Calculated properties

Calculations on AlB3N4 [P-6m2] with GFN1-xTB (tight binding) (remark: doubtful: it relaxed to a cell whose proportions differ from the given one's by over 8%) yield a unit cell volume of 101.0 Å³ and a number of atoms in the cell of 8.